## C4H7LiO6 (P21/c)
r2SCAN+rVV10 results
mean Bader charge (Li): 0.91 e
mean Bader charge (H): 0.48 e
mean Bader charge (C): 0.84 e
mean Bader charge (O): -1.27 e

## trigonal Al3Sc2LaN6 (P3m1)
PBEsol results
bulk modulus: 201 GPa

## monoclinic TcHgAg2F8 (P2/m)
HSE06 results
calculated band gap: 2.84 eV

## BaCu6Ge2S8 (Pbcm), interstitial H, in the growth that favours it most
r2SCAN with HSE06 band edges results
formation energy with Fermi level in mid gap: 1.82 eV